Simulation summary

When LuScCu2O2Se2 (P4mm) is calculated with SevenNet-l3i5 (machine-learned potential), the conventional cell volume (Z = 1) is 125.1 Å³ and the volume per atom is 15.64 Å³.

When CdZnSnO4 (Pmma) is calculated with PBE+D3(BJ), the conventional cell volume (14 atoms) is 185.9 Å³.

We ran r²SCAN+rVV10 on Pb2SeBr2 (Pnma) and found that its conventional cell volume (Z = 4) is 607.4 Å³.

We ran r2SCAN meta-GGA on LiPb2CeS4 (P2/m) and found that its conventional cell volume is 198.9 Å³, its number of atoms in the cell is 8 and its volume per atom is 24.86 Å³.

When FeRh2Al8 (Immm) is calculated with r2SCAN meta-GGA, the conventional cell volume (22 atoms) is 320.5 Å³ and the volume per atom is 14.57 Å³.

We ran HSE06 hybrid DFT on HfNbBN (R3m) and found that its conventional cell volume (hexagonal axes) is 143.7 Å³ and its number of formula units Z is 3.

We ran r²SCAN+rVV10 on Pb3Se2S (Cmcm) and found that its conventional cell volume (Z = 4) is 661.0 Å³.

When In2TeS (R3m) is calculated with r²SCAN+rVV10, the conventional cell volume (hexagonal axes) is 371.2 Å³ and the number of atoms in the cell is 12.

When Mg3CdF8 (Pmmm) is calculated with GGA-PBEsol, the conventional cell volume is 145.5 Å³ and the number of formula units Z is 1.

When Ba2RhBi6 (P-3m1) is calculated with r²SCAN+rVV10, the conventional cell volume is 282.8 Å³ and the number of atoms in the cell is 9.

When Sc3Ir3Co3Al2In (Imm2) is calculated with r2SCAN meta-GGA, the conventional cell volume (24 atoms) is 351.1 Å³.

When YScNi2Ga10 (Pmmm) is calculated with MACE-MPA-0 (machine-learned potential), the conventional cell volume is 239.6 Å³, the number of formula units Z is 1 and the volume per atom is 17.11 Å³.

When HfAl5 (Cmmm) is calculated with PET-OMat-S (machine-learned potential), the conventional cell volume is 203.8 Å³ and the number of atoms in the cell is 12.

When YScO3 (R3) is calculated with RPBE, the conventional cell volume (hexagonal axes, Z = 6) is 425.9 Å³.

We ran HSEsol on Pb7PdAl16Se16S16 (C2) and found that its conventional cell volume (Z = 2) is 2678 Å³.

When Ca4CrIrV2O12 (P-1) is calculated with r²SCAN+U, the conventional cell volume (20 atoms) is 216.2 Å³.

We ran r2SCAN meta-GGA on Ca2RuBiO6 (Fm-3m) and found that its conventional cell volume is 574.5 Å³, its number of formula units Z is 4 and its volume per atom is 14.36 Å³.

We ran r²SCAN+rVV10 on LaCuSb2 (P4/nmm) and found that its conventional cell volume (Z = 2) is 197.8 Å³.

We ran r2SCAN meta-GGA on La2Ni2Al (Immm) and found that its conventional cell volume (10 atoms) is 208.5 Å³.

We ran MS1 on VSi (P2_13) and found that its conventional cell volume (8 atoms) is 105.3 Å³ and its volume per atom is 13.16 Å³.

When Mg4ZnS2SeTe2 (Cm) is calculated with PET-OMat-S (machine-learned potential), the conventional cell volume (20 atoms) is 543.3 Å³.

We ran MACE-MPA-0 (machine-learned potential) on Mg2NiS4 (Imma) and found that its conventional cell volume (Z = 4) is 552.9 Å³.

When MgIn2Se2S2 (Imma) is calculated with r²SCAN+rVV10, the conventional cell volume is 662.5 Å³, the number of atoms in the cell is 28 and the volume per atom is 23.66 Å³.

When ZrNbAlC (P-3m1) is calculated with HSE06 hybrid DFT, the conventional cell volume (8 atoms) is 125.9 Å³.

We ran PBE+U on RbSbV2O7 (P2/c) and found that its conventional cell volume is 315.3 Å³, its number of atoms in the cell is 22 and its volume per atom is 14.33 Å³.

When AsOF (R-3m) is calculated with GGA-PBEsol, the conventional cell volume (hexagonal axes, Z = 6) is 225.4 Å³.

We ran PET-MAD-S 1.6 (machine-learned potential) on HfMoP2 (Imm2) and found that its conventional cell volume (8 atoms) is 128.0 Å³ and its volume per atom is 16.00 Å³.

When CoPd5In9 (P31m) is calculated with r2SCAN meta-GGA, the conventional cell volume (Z = 1) is 293.7 Å³.

We ran r²SCAN+U on orthorhombic LaFeO3 (Pnma) and found that its conventional cell volume (20 atoms) is 244.4 Å³.

When Co2Al2Ge (P-3m1) is calculated with rMS-RPBEl, the conventional cell volume is 66.83 Å³ and the number of atoms in the cell is 5.

We ran PBE+D3(BJ) on CdSiAs2 (R3m) and found that its conventional cell volume (hexagonal axes) is 299.2 Å³ and its number of atoms in the cell is 12.

We ran HSE06 hybrid DFT on Rb2NaInCl6 (Fm-3m) and found that its conventional cell volume is 1164 Å³, its number of formula units Z is 4 and its volume per atom is 29.10 Å³.